DFT results

| crystal | space group | method | result |
|---|---|---|---|
| Sr3CaIrO6 | R-3c | DFT (r2SCAN) | phonon band centre 285 1/cm; T<sub>D</sub> derived from the average phonon frequency 546 K; largest gap in the phonon spectrum 21 1/cm; energy of zero-point lattice vibrations 52.9 meV per atom; specific heat capacity at constant volume c<sub>V</sub> (T = 298 K) 0.388 J g⁻¹ K⁻¹ |
| WNi4 | I4/m | DFT (r2SCAN) | average frequency weighted by the W partial VDOS 141 1/cm; average frequency weighted by the Ni partial VDOS 212 1/cm |
| InBS<sub>2</sub> | R-3m, no. 166 | DFT (r2SCAN) | average frequency weighted by the In partial VDOS 52 1/cm; average frequency weighted by the B partial VDOS 594 1/cm; average frequency weighted by the S partial VDOS 272 1/cm |
| NdCrGe<sub>3</sub> | P6<sub>3</sub>/mmc, no. 194 | DFT (r2SCAN) | average frequency weighted by the Nd partial VDOS 93 1/cm; average frequency weighted by the Cr partial VDOS 198 1/cm; average frequency weighted by the Ge partial VDOS 160 1/cm |
| ordered AuTe0.5S0.5 | Cm, #8 | r²SCAN+rVV10 | average frequency weighted by the Au partial VDOS 87 1/cm; average frequency weighted by the Te partial VDOS 130 1/cm; average frequency weighted by the S partial VDOS 265 1/cm |
| Ca<sub>6</sub>MnO<sub>8</sub> | Fm-3m, no. 225 | r²SCAN+U | average frequency weighted by the Ca partial VDOS 242 1/cm; average frequency weighted by the Mn partial VDOS 310 1/cm; average frequency weighted by the O partial VDOS 389 1/cm |
| Cs2Co3S4 | Ibam | DFT (r2SCAN) | average frequency weighted by the Cs partial VDOS 61 1/cm; average frequency weighted by the Co partial VDOS 169 1/cm; average frequency weighted by the S partial VDOS 232 1/cm |
| Al<sub>2</sub>Si<sub>4</sub>O<sub>10</sub>(O<sub>2</sub>) | P-1, no. 2 | r²SCAN+rVV10 | average frequency weighted by the Al partial VDOS 452 1/cm; average frequency weighted by the Si partial VDOS 606 1/cm; average frequency weighted by the O partial VDOS 539 1/cm |
| LiBa<sub>4</sub>CuO<sub>4</sub>(CO<sub>3</sub>)<sub>2</sub> | I-42m, no. 121 | DFT (r2SCAN) | average frequency weighted by the Li partial VDOS 240 1/cm; average frequency weighted by the Ba partial VDOS 107 1/cm; average frequency weighted by the Cu partial VDOS 277 1/cm; average frequency weighted by the C partial VDOS 995 1/cm; average frequency weighted by the O partial VDOS 427 1/cm |
| Ba3Sr4O7 | Immm | DFT (r2SCAN) | average frequency weighted by the Ba partial VDOS 106 1/cm; average frequency weighted by the Sr partial VDOS 129 1/cm; average frequency weighted by the O partial VDOS 262 1/cm |
| ZnAl2Se3S | P1 | DFT (r2SCAN) | average frequency weighted by the Zn partial VDOS 142 1/cm; average frequency weighted by the Al partial VDOS 319 1/cm; average frequency weighted by the Se partial VDOS 153 1/cm; average frequency weighted by the S partial VDOS 257 1/cm |
| NbGe | P2<sub>1</sub>3, no. 198 | DFT (r2SCAN) | average frequency weighted by the Nb partial VDOS 180 1/cm; average frequency weighted by the Ge partial VDOS 173 1/cm |
| Ge<sub>3</sub>Te<sub>2</sub>Se | P3m1, no. 156 | r²SCAN+rVV10 | average frequency weighted by the Ge partial VDOS 115 1/cm; average frequency weighted by the Te partial VDOS 101 1/cm; average frequency weighted by the Se partial VDOS 111 1/cm |
| CaPdF<sub>6</sub> | R-3, no. 148 | DFT (r2SCAN) | average frequency weighted by the Ca partial VDOS 214 1/cm; average frequency weighted by the Pd partial VDOS 279 1/cm; average frequency weighted by the F partial VDOS 310 1/cm |
| CoIn<sub>3</sub> | P4<sub>2</sub>/mnm, no. 136 | DFT (r2SCAN) | average frequency weighted by the Co partial VDOS 187 1/cm; average frequency weighted by the In partial VDOS 107 1/cm |
| BaBiMgF<sub>7</sub> | P2<sub>1</sub>/c, no. 14 | DFT (r2SCAN) | average frequency weighted by the Ba partial VDOS 92 1/cm; average frequency weighted by the Bi partial VDOS 109 1/cm; average frequency weighted by the Mg partial VDOS 346 1/cm; average frequency weighted by the F partial VDOS 256 1/cm |